Task: estimate the r²SCAN result for orthorhombic Nb2 Pt1 W3 (space group Cmmm).
Answer: volume of the unit cell 197.0 Å³ and number of atoms in the cell 12

Task: estimate the PBEsol result for SnGe4S2Te3 (space group Cm).
Answer: conventional cell volume 483.3 Å³, number of formula units Z 2 and volume per atom 24.17 Å³

Task: estimate the r²SCAN result for hexagonal C2 Cd1 Zr3 (space group P6_3/mmc).
Answer: volume of the unit cell 200.0 Å³, number of atoms in the cell 12 and volume per atom 16.67 Å³

Task: estimate the PBE+U result for beta-chromium arsenate.
Answer: unit cell volume (24 atoms) 285.8 Å³

Q: What does PBEsol give for orthorhombic C1 Si5 (space group C222)?
A: The unit cell volume (Z = 4) is 390.3 Å³ and the volume per atom is 16.26 Å³.

Q: What does optB88-vdW give for Nb6C2N (space group P312)?
A: The cell volume V is 126.9 Å³ and the number of formula units Z is 1.

Task: estimate the PET-OMat-S (machine-learned potential) result for LuNi4Ge (space group F-43m).
Answer: conventional cell volume 322.8 Å³ and number of atoms in the cell 24

Task: estimate the r²SCAN result for rhombohedral Ga2 Mg1 O6 Ti1 (space group R3).
Answer: unit cell volume (hexagonal axes, Z = 3) 297.3 Å³

Q: What does LDA+U give for orthorhombic Co1 O6 Pt3 (space group Cmmm) (remark: not the ground state)?
A: The unit cell volume is 215.8 Å³ and the number of atoms in the cell is 20.

Task: estimate the rev-vdW-DF2 result for hexagonal As1 Mn2 P2 (space group P6_3/mmc).
Answer: unit cell volume (Z = 2) 129.1 Å³ and volume per atom 12.91 Å³

Task: estimate the PBEsol result for Ga6As3P2Sb (space group Cm).
Answer: volume of the conventional unit cell 549.4 Å³ and number of formula units Z 2

Q: What does r²SCAN give for Ta2Fe3Co (space group P63/mmc)?
A: The unit cell volume (Z = 2) is 160.1 Å³ and the volume per atom is 13.34 Å³.

Q: What does PET-MAD-S 1.6 (machine-learned potential) give for triclinic K4 S3 Se3 (space group P1)?
A: The unit cell volume is 296.7 Å³, the number of formula units Z is 1 and the volume per atom is 29.67 Å³.

Q: What does PBE give for FeSi-type ruthenium monosilicide?
A: The unit cell volume (8 atoms) is 106.5 Å³.

Q: What does r²SCAN give for tetragonal Sc1 Zr4 (space group I4/m)?
A: The cell volume V (Z = 2) is 234.1 Å³.

Q: What does LDA give for tetragonal As2 Be1 Ge1 (space group I-42d)?
A: The conventional cell volume (16 atoms) is 307.1 Å³.

Q: What does PBE give for juangodoyite (Na2CuC2O6) (space group P2_1/c)?
A: The unit-cell volume (22 atoms) is 268.6 Å³ and the volume per atom is 12.21 Å³.

Task: estimate the r²SCAN result for trigonal Co2 Na1 Sb3 V2 (space group P3m1).
Answer: unit cell volume (Z = 1) 157.0 Å³

Task: estimate the r²SCAN result for purple plague (AuAl2) (space group Fm-3m).
Answer: unit cell volume 216.5 Å³, number of atoms in the cell 12 and volume per atom 18.04 Å³

Q: What does r²SCAN give for cubic Ag2 Ca1 La1 (space group Fm-3m)?
A: The cell volume is 421.9 Å³ and the number of atoms in the cell is 16.

Task: estimate the PET-OMAD-S+D3(BJ) (machine-learned potential) result for triclinic Br3 K2 Rb1 (space group P1).
Answer: conventional cell volume (12 atoms) 414.9 Å³

Q: What does r²SCAN give for cubic Pt2 Rb1 (space group Fd-3m)?
A: The cell volume V (24 atoms) is 491.8 Å³.

Task: estimate the r²SCAN result for tetragonal As1 Cs1 Li2 S4 (space group I-42m).
Answer: cell volume 405.8 Å³, number of formula units Z 2 and volume per atom 25.36 Å³

Task: estimate the r²SCAN result for hexagonal Al3 B1 C3 (space group P6_3/mmc).
Answer: unit cell volume 159.0 Å³ and number of atoms in the cell 14

Task: estimate the PET-OMAD-S (machine-learned potential) result for orthorhombic Rh1 Ru3 Zr4 (space group Amm2).
Answer: cell volume V (Z = 2) 275.8 Å³

Task: estimate the rev-vdW-DF2 result for tetragonal chromium monoboride.
Answer: unit cell volume (16 atoms) 131.8 Å³

Q: What does r²SCAN give for monoclinic ordered In0.6Al0.3Ga0.1P (space group Pm)?
A: The unit cell volume is 469.7 Å³ and the number of atoms in the cell is 20.

Q: What does PBEsol give for cubic lutetium polonide (space group Fm-3m)?
A: The volume of the unit cell is 232.4 Å³ and the number of atoms in the cell is 8.

Task: estimate the r²SCAN result for RhCdIn (space group Fddd).
Answer: unit cell volume 946.1 Å³ and number of formula units Z 16

Task: estimate the r2SCAN+rVV10 result for monoclinic Cd1 Cu2 O4 (space group P2/c).
Answer: unit cell volume 168.3 Å³, number of formula units Z 2 and volume per atom 12.02 Å³

Task: estimate the MACE-MPA-0 (machine-learned potential) result for Hg3ZnSe3Te (space group Pm).
Answer: cell volume 244.4 Å³ and number of formula units Z 1

Q: What does EAM (force field) give for cubic Al12 Cu1 Pt3 (space group Im-3m)?
A: The unit cell volume is 489.5 Å³, the number of formula units Z is 2 and the volume per atom is 15.30 Å³.